Calculated properties

| compound | symmetry | functional | result |
|---|---|---|---|
| Rb4SiSe4 | P4_2/nmc | r2SCAN+rVV10 | electron effective mass mn* (density of states) 0.34 mₑ; effective DOS Nc (T = 300 K) 5e+18 per cm³; energy separation between the two lowest conduction bands 0.33 eV; valence-band hole effective mass 8.4 mₑ; valence-band density-of-states effective mass 10 mₑ; effective valence band density of states (300 K) 8.4e+20 per cm³ |
| TbNiNpO6 | P-31c | r2SCAN+U | electron effective mass mn* (density of states) 43 mₑ; effective DOS Nc (T = 300 K) 7.1e+21 per cm³; energy separation to the next conduction band of the same spin 0.02 eV; valence-band hole effective mass 14 mₑ; valence-band density-of-states effective mass 18 mₑ; effective valence band density of states (300 K) 1.9e+21 per cm³ |
| Ce2InBr8 | C2/m | r2SCAN+U | electron effective mass mn* (density of states) 2.7 mₑ; effective DOS Nc (T = 300 K) 1.1e+20 per cm³; energy separation to the next conduction band of the same spin 0.58 eV; valence-band hole effective mass 2.4 mₑ; valence-band density-of-states effective mass 3.0 mₑ; effective valence band density of states (300 K) 1.3e+20 per cm³ |
| RbIrIO6 | P312 | r²SCAN | electron effective mass mn* (density of states) 7.8 mₑ; effective DOS Nc (T = 300 K) 5.5e+20 per cm³; energy separation to the next conduction band of the same spin 1.51 eV; ΔE from CBM to opposite-spin CBM 1.36 eV; valence-band hole effective mass 3.6 mₑ; valence-band density-of-states effective mass 2.6 mₑ |
| BiAl2Se4 | P4/nnc | r2SCAN+rVV10 | electron effective mass mn* (density of states) 6.9 mₑ; effective DOS Nc (T = 300 K) 4.5e+20 per cm³; energy separation between the two lowest conduction bands 0.00 eV; valence-band hole effective mass 2.2 mₑ; valence-band density-of-states effective mass 7.2 mₑ; effective valence band density of states (300 K) 4.9e+20 per cm³ |
| olivine-type magnesium thioaluminate | - | r²SCAN | electron effective mass mn* (density of states) 1.3 mₑ; effective DOS Nc (T = 300 K) 3.5e+19 per cm³; energy separation between the two lowest conduction bands 0.28 eV; valence-band hole effective mass 1.7 mₑ; valence-band density-of-states effective mass 4.1 mₑ; effective valence band density of states (300 K) 2.1e+20 per cm³ |
| CrVO4-type indium vanadate | - | r²SCAN | electron effective mass mn* (density of states) 4.6 mₑ; effective DOS Nc (T = 300 K) 2.5e+20 per cm³; energy separation between the two lowest conduction bands 0.10 eV; valence-band hole effective mass 1.9 mₑ; valence-band density-of-states effective mass 1.9 mₑ; effective valence band density of states (300 K) 6.8e+19 per cm³ |
| Na4Ac3PuS8 | R-3m | r2SCAN+rVV10 | electron effective mass mn* (density of states) 9.4 mₑ; effective DOS Nc (T = 300 K) 7.3e+20 per cm³; energy separation to the next conduction band of the same spin 0.00 eV; ΔE from CBM to opposite-spin CBM 0.70 eV; valence-band density-of-states effective mass 13 mₑ; effective valence band density of states (300 K) 1.1e+21 per cm³ |
| Na2AgMnF8 | Cmmm | r2SCAN+U | electron effective mass mn* (density of states) 8.6 mₑ; effective DOS Nc (T = 300 K) 6.3e+20 per cm³; energy separation to the next conduction band of the same spin 1.02 eV; valence-band hole effective mass 3.6 mₑ; valence-band density-of-states effective mass 6.2 mₑ; effective valence band density of states (300 K) 3.8e+20 per cm³ |
| potassium nonahydridorhenate | P-62m | r²SCAN | electron effective mass mn* (density of states) 9.0 mₑ; effective DOS Nc (T = 300 K) 6.8e+20 per cm³; energy separation between the two lowest conduction bands 0.03 eV; valence-band hole effective mass 9.7 mₑ; valence-band density-of-states effective mass 12 mₑ; effective valence band density of states (300 K) 1.1e+21 per cm³ |
| LuMg2Cr3S8 | R-3m | r²SCAN | electron effective mass mn* (density of states) 3.8 mₑ; effective DOS Nc (T = 300 K) 1.8e+20 per cm³; energy separation to the next conduction band of the same spin 0.05 eV; valence-band hole effective mass 3.3 mₑ; valence-band density-of-states effective mass 8.3 mₑ; effective valence band density of states (300 K) 6e+20 per cm³ |
| Mn2OF3 | Pnma | r2SCAN+U | electron effective mass mn* (density of states) 16 mₑ; effective DOS Nc (T = 300 K) 1.6e+21 per cm³; energy separation to the next conduction band of the same spin 0.00 eV; valence-band hole effective mass 7.4 mₑ; valence-band density-of-states effective mass 7.9 mₑ; effective valence band density of states (300 K) 5.6e+20 per cm³ |
| rubidium hexafluorobismuthate | P4_2/mcm | r²SCAN | electron effective mass mn* (density of states) 1.5 mₑ; effective DOS Nc (T = 300 K) 4.5e+19 per cm³; energy separation between the two lowest conduction bands 0.18 eV; valence-band hole effective mass 19 mₑ; valence-band density-of-states effective mass 20 mₑ; effective valence band density of states (300 K) 2.2e+21 per cm³ |
| CaYAl3O7 | Cmm2 | r²SCAN | electron effective mass mn* (density of states) 0.50 mₑ; effective DOS Nc (T = 300 K) 8.9e+18 per cm³; energy separation between the two lowest conduction bands 0.91 eV; valence-band hole effective mass 6.5 mₑ; valence-band density-of-states effective mass 8.3 mₑ; effective valence band density of states (300 K) 6e+20 per cm³ |
| K3NpPu3S8 | R-3m | r2SCAN+rVV10 | electron effective mass mn* (density of states) 6.9 mₑ; effective DOS Nc (T = 300 K) 4.5e+20 per cm³; energy separation to the next conduction band of the same spin 0.03 eV; ΔE from CBM to opposite-spin CBM 0.90 eV; valence-band hole effective mass 2.4 mₑ; valence-band density-of-states effective mass 2.0 mₑ |
| RbLiPuO3 | P21/m | r²SCAN | electron effective mass mn* (density of states) 11 mₑ; effective DOS Nc (T = 300 K) 9.7e+20 per cm³; energy separation to the next conduction band of the same spin 0.00 eV; ΔE from CBM to opposite-spin CBM 1.19 eV; valence-band hole effective mass 2.3 mₑ; valence-band density-of-states effective mass 4.4 mₑ |
| Eu2BN2Br | R-3m | r²SCAN | electron effective mass mn* (density of states) 0.34 mₑ; effective DOS Nc (T = 300 K) 5.1e+18 per cm³; energy separation to the next conduction band of the same spin 1.59 eV; ΔE from CBM to opposite-spin CBM 0.17 eV; valence-band hole effective mass 19 mₑ; valence-band density-of-states effective mass 21 mₑ |
| Rb2NaAsBr6 | P2_1/c | r2SCAN+rVV10 | electron effective mass mn* (density of states) 0.95 mₑ; effective DOS Nc (T = 300 K) 2.3e+19 per cm³; energy separation between the two lowest conduction bands 0.00 eV; valence-band hole effective mass 3.8 mₑ; valence-band density-of-states effective mass 6.0 mₑ; effective valence band density of states (300 K) 3.7e+20 per cm³ |
| Mg3PuN4 | P2/c | r²SCAN | electron effective mass mn* (density of states) 3.1 mₑ; effective DOS Nc (T = 300 K) 1.4e+20 per cm³; energy separation to the next conduction band of the same spin 0.06 eV; valence-band hole effective mass 4.9 mₑ; valence-band density-of-states effective mass 6.6 mₑ; effective valence band density of states (300 K) 4.2e+20 per cm³ |
| RbGdP2S6 | P-1 | r2SCAN+rVV10 | electron effective mass mn* (density of states) 17 mₑ; effective DOS Nc (T = 300 K) 1.8e+21 per cm³; energy separation to the next conduction band of the same spin 0.00 eV; ΔE from CBM to opposite-spin CBM 0.27 eV; valence-band hole effective mass 1.4 mₑ; valence-band density-of-states effective mass 1.7 mₑ |
| RaSr3Br8 | I4/mmm | r2SCAN+rVV10 | electron effective mass mn* (density of states) 0.36 mₑ; effective DOS Nc (T = 300 K) 5.3e+18 per cm³; energy separation between the two lowest conduction bands 0.33 eV; valence-band hole effective mass 1.0 mₑ; valence-band density-of-states effective mass 2.8 mₑ; effective valence band density of states (300 K) 1.2e+20 per cm³ |
| Ag3SnCl7 | Cm | r2SCAN+rVV10 | electron effective mass mn* (density of states) 0.51 mₑ; effective DOS Nc (T = 300 K) 9e+18 per cm³; energy separation between the two lowest conduction bands 1.84 eV; valence-band hole effective mass 3.4 mₑ; valence-band density-of-states effective mass 4.3 mₑ; effective valence band density of states (300 K) 2.2e+20 per cm³ |
| LaMnN3 | C2/m | r²SCAN | electron effective mass mn* (density of states) 1.1 mₑ; effective DOS Nc (T = 300 K) 3.1e+19 per cm³; energy separation to the next conduction band of the same spin 0.50 eV; valence-band hole effective mass 3.6 mₑ; valence-band density-of-states effective mass 8.7 mₑ; effective valence band density of states (300 K) 6.4e+20 per cm³ |
| BABF | P6_3/m | r²SCAN | electron effective mass mn* (density of states) 0.46 mₑ; effective DOS Nc (T = 300 K) 7.8e+18 per cm³; energy separation between the two lowest conduction bands 1.07 eV; valence-band hole effective mass 5.5 mₑ; valence-band density-of-states effective mass 19 mₑ; effective valence band density of states (300 K) 2e+21 per cm³ |